First-principles data

At the r²SCAN shifted to the HSE06 gap level, KMg$_2$ReN$_4$ [Pmn2$_1$, No. 31] shows a n$_a$(589 nm) of 2.29, an index of refraction along b at a wavelength of 589 nm of 2.32 and a refractive index n in the crystallographic c direction at λ = 589 nm of 2.32.
According to r²SCAN+rVV10, KGdThTe6 [Amm2] has a saturation magnetization of 0.25 T.
According to r²SCAN with HSE06 band edges, Si on Sb's site in Ba2InSbO6 [Fm-3m] (remark: further charges may be stable) has a ZPL energy for electron capture by the 0 charge state of 1.27 eV, a Franck–Condon shift for electron capture at charge 0 of 1.03 eV, an average vibrational quantum for electron capture by a centre of charge 0 of 57 meV, a HR factor S, lower limit (e⁻ capture, charge state 0) of 18.1 and a configuration-coordinate crossing-point barrier for electron capture by the 0 charge state of 0.01 eV.
According to r2SCAN, YRuGe2 [P21/m] has an absorptive part ε$_2$ of the interband dielectric function averaged from 800 to 2500 nm of 25.
At the r2SCAN level, Tl$_2$SnS$_3$ [C2/m, No. 12] shows a calculated band gap of 1.2 eV. Experimentally, Tl2SnS3 (C2/m) has a band gap of 1.44 eV (indirect).
At the HSE12s level, SrGaN [P4/nmm, No. 129] shows a V/N of 19 A^3/atom.
According to r2SCAN, Ti2GaB2 [Cmmm] has a reflectivity at 450 nm of 46 %, a reflectivity at 550 nm of 46 %, a reflectivity at 633 nm of 49 % and a reflectivity at 650 nm of 49 %.
According to HSE06, triplite-type Co$_2$(PO$_4$)F has a calculated minimum direct band gap of 4.89 eV.
At the r2SCAN level, ordered Hf$_{0.5}$Zr$_{0.5}$O$_2$ [P$\bar{1}$, No. 2] shows a formation energy per atom of -3.8 eV/atom.
At the r2SCAN level, AuScOSe [P222$_1$, No. 17] shows an E$_{hull}$ of 104 meV per atom, an atomisation energy per atom of 5.15 eV/atom, a theoretical density of 7.06 g/cm³ and a spin-orbit-corrected formation energy per atom of -1.937 eV/atom.
At the r2SCAN level, La$_2$NiIr$_4$Ga$_3$ [P$\bar{4}$m2, No. 115] shows a saturation magnetization of 0.064 T and a spin polarization of the density of states at the Fermi level of -25 %.
At the r2SCAN level, a (101)-oriented LuFeB$_2$ surface [Pnma, No. 62] shows an E$_{surf}$ of 2.0 J/m^2.
According to r²SCAN+rVV10 with HSE06 band edges, Cl substituting for O in bismuthyl nitrate [Pcca, No. 54] (site 4c at 0 0.51 0.25) (remark: further charges may be stable) has a trap level E$_t$ − E$_v$ (−/+) of 2.16 eV and a trap depth E$_c$ − E$_t$ (−/+) of 1.94 eV.
At the r2SCAN level, Hf$_2$Ga [I4/mcm, No. 140] shows a spectral position of the reflectivity minimum of 530 nm and a minimum reflectance of the dip of 40 %.
At the HSE06 level, TlAg$_2$ReBr$_8$ [P2/m, No. 10] shows a calculated band gap of 0.6 eV.
At the r²SCAN+rVV10 level, P-3m1 Pr2O3(0001) on Fm-3m TbN(100) shows a work of separation W$_{sep}$ of 1.44 J/m^2, a shortest nearest-neighbour distance across the interface of 2.20 Å and an interfacial dipole shift of 0.0291 eV.
According to r2SCAN, LaCe$_3$Ac$_4$N$_8$ [R$\bar{3}$m, No. 166] has a saturation magnetization of 0.072 T and a spin polarization of the density of states at the Fermi level of 73 %.
According to r2SCAN, Sc$_2$Ti$_2$O$_5$Se$_2$ [I4/mmm, No. 139] has an elastic modulus c$_{11}$ of 209 GPa, an elastic modulus c$_{12}$ of 32.4 GPa, an elastic modulus c$_{13}$ of 23.0 GPa, an elastic modulus c$_{33}$ of 25.6 GPa, an elastic modulus c$_{44}$ of 23.9 GPa and an elastic modulus c$_{66}$ of 84.6 GPa.
According to r²SCAN+rVV10, C$_9$H$_{12}$Cl$_2$CuN$_4$ [P$\bar{1}$, No. 2] has an E$_{hull}$ of 232 meV per atom, an atomisation energy per atom of 4.55 eV/atom and a theoretical density of 1.82 g/cm³.
At the r2SCAN level, a two-dimensional (2D) nanosheet of CoAsO$_4$ [C2/m, No. 12] (1 layer) shows a conduction band minimum below the vacuum level of 5.8 eV.
According to r2SCAN, ZrIrCu2 [I4/mmm] has a Cu–Cu nearest-neighbor distance of 2.69 Å and a first-neighbor distance r(Zr–Ir) of 2.69 Å.
According to AMSET without the carriers' screening of phonons (r²SCAN's bands fitted to HSE06's, with spin-orbit coupling), Ba₃CeSe₇ [#44] has a Fröhlich scattering fraction for electrons in the impurity-free crystal at room temperature of 95 %, an AMSET peak σS² along the most favourable axis divided by σS² along the least favourable axis at equal n-type doping and 300 K of 5.4, a (S²σ)_max along the best-performing axis (n-type, T = 300 K, AMSET) of 1.7 μW/(cm K²), an electrical conductivity at an electron concentration of 10¹⁹ cm⁻³ and 300 K (AMSET) of 1 S/cm and an AMSET-calculated mobility at room temperature for an electron concentration of 10¹⁹ cm⁻³ of 1 cm² V⁻¹ s⁻¹.
According to r2SCAN, Ta$_2$NbMo [Fm$\bar{3}$m, No. 225] has a volume-specific absorption cross-section σ$_{abs}$/V of a small sphere in H₂O (400–700 nm) of 14 μm²/μm³ and a volume-specific absorption cross-section σ$_{abs}$/V of a small sphere in H₂O (700–1350 nm) of 4.6 μm²/μm³.
At the r2SCAN level, In$_5$Pb$_3$ [P4/mmm, No. 123] shows a CIELAB lightness L* of 93, an a* of 0.00, a yellowness (b*) of 1 and a CIELAB chroma of 1.